[r2SCAN+U] ZnMn6O7 (space group R-3m): unit-cell volume (hexagonal axes, Z = 3) = 453.2 Å³